Calculated properties

r2SCAN predicts that ScIrAl2 (Cmcm) has a bulk modulus of 122 GPa.